First-principles data

K2NiF4-type SrLaCoO₄ in I4mm
functional: r²SCAN+U
highest electromechanical coupling k² in the thickness-shear mode: 2.1 %
thin-film piezo coefficient e31f (max.): 0.66 C m⁻²
(e31,f²/ε)_max: 3.1 GPa

Ag₂PtF₈ in C2/m
functional: r²SCAN
electron effective mass in a direction tilted 16 degrees from the c axis: 3.0 m0
me* (16° from a*): 7.2 m0
electron effective mass along [010]: 13 m0

Mn₂SnS₆ in C2/m, at 600 K
functional: r²SCAN+rVV10
median phonon MFP for thermal transport: 30 nm
median vg of heat-carrying phonons: 3.1 km s⁻¹
median relaxation time of heat-carrying phonons: 8.0 ps

two-layer pseudowollastonite (calcium metasilicate)
functional: G₀W₀@r²SCAN
calculated QP gap at the G0W0 level: 7.97 eV

La₃Mg₃Pt₂Au in P-62m
functional: r²SCAN
La-site Vzz: -4.96 ×10²¹ V/m²
magnitude of e²qQ/h at the La site: 24.7 MHz
highest La NQR frequency: 5.26 MHz
Mg-site Vzz: 0.57 ×10²¹ V/m²
magnesium electric field gradient (EFG) asymmetry parameter: 0.63

interface between nickel monoaluminide (110) and potassium chloride (110)
functional: r²SCAN+rVV10 with HSE06 band edges
Ec − EF at the interface: 3.07 eV

Ta₄SnC₂As in P-6m2, +1.6% biaxial strain in the (0001) plane
functional: GGA-PBEsol
cell volume per atom: 14.9 Å^3/atom

CsRbBi₂ in P2₁2₁2₁
functional: HSE
calculated minimum direct band gap: 0.65 eV
calculated Eg (with SOC): 0.36 eV

Mo9O26 in P2/c
functional: r²SCAN+U
elastic constant C11: 257 GPa
elastic constant C12: 61.6 GPa
elastic constant C13: 102 GPa
elastic constant C22: 99.6 GPa
elastic constant C23: 52.4 GPa
elastic constant C33: 206 GPa

Na₃Sc₃TeSe₈ in R-3m
functional: r²SCAN+rVV10
mean net atomic charge of Na from Bader analysis: 0.86 e
mean net atomic charge of Sc from Bader analysis: 1.81 e
mean net atomic charge of Te from Bader analysis: 0.95 e
mean net atomic charge of Se from Bader analysis: -1.12 e

ScHfAl₂ in Cmmm
functional: r²SCAN
real part of the dielectric constant at a wavelength of 633 nm: -0.75
imaginary part of the dielectric function at 633 nm: 18

Mg4LiAg2 in R-3m
functional: rev-vdW-DF2
calculated E_gap: 0.00 eV

C₁₇H₁₃F₄NOS in P-1
functional: r²SCAN+rVV10
E(VB) − E(VB−1): 0.06 eV

Cs₂Mn₃PuF₁₂ in C2/m
functional: r²SCAN+U
magnitude of ms(Mn) with SOC: 4.03 μ_B
magnitude of ms(Pu) with SOC: 3.97 μ_B
total spin mag. moment incl. SO coupling: 18.85 μB per formula unit

MgHgSeS in R3m, Na on Mg's site
functional: the study of a defect (r²SCAN+rVV10, against HSE06's band edges)
defect formation energy (DFE) with EF at the center of the band gap, under defect-favoring growth conditions: -0.19 eV

Tl₂FeSnCl₆ in P-1
functional: r²SCAN+U+rVV10
E above hull: 45 meV atom⁻¹
volumetric mass density: 4.85 g cm⁻³
spin-orbit-corrected formation energy per atom: -1.113 eV atom⁻¹

CrFeB₂ in Amm2
functional: GGA-PBEsol
lowest optical phonon frequency at Γ (imaginary shown as negative): 259.6 cm⁻¹

HfPtSSe3 in P3m1, at 1.5 GPa
functional: r²SCAN+rVV10
lattice parameter a: 3.678 Å
cell length c: 11.28 Å
volumetric mass density: 8.078 g cm⁻³
mean nearest-neighbour (NN) spacing: 2.539 Å
⟨d⟩ from the Pt site to its 6 NNs: 2.499 Å

V₂Os₃ in I4/mmm
functional: HSE
near-Fermi-level density of states (DOS, window half-width ≈ 0.2 eV): 0.468 states/eV per atom

SnPbGeSi in I2₁2₁2₁
functional: vdW-DF-C09
calculated E_gap: 0.00 eV

C₇H₇KO₆S in P-1
functional: r²SCAN+rVV10
K-site Vzz: 1.49 ×10²¹ V/m²
potassium electric field gradient (EFG) asymmetry parameter: 0.18
magnitude of e²qQ/h at the K site: 2.18 MHz
highest K NQR frequency: 1.10 MHz
S-site Vzz: -1.26 ×10²¹ V/m²
sulfur electric field gradient (EFG) asymmetry parameter: 0.96

Cs₂EuF₆ in P-3m1
functional: r²SCAN
cell volume per atom: 20.3 Å^3/atom

YNiRhGa₂ in I-4m2
functional: r²SCAN
hyperbolic window width: 0.00 eV
average interband ε₂ between 800 and 2500 nm: 33

Mg₂Co₂Ga₃ in C2/m
functional: r²SCAN
cell volume per atom: 15.1 Å^3/atom